| Compound | Space group | Functional | Result |
|---|---|---|---|
| monoclinic Cu1 La2 O6 Pt1 | No. 12 | HSE06 | theoretical direct gap E$_{g}$^dir 2.95 eV; bandgap calculated with spin–orbit coupling (SOC) 2.81 eV |
| PbZn2F6 | P-31m | r2SCAN | electron mass m* in the basal (ab) plane 0.58 m₀; electron mass parallel to the c-axis 0.62 m₀ |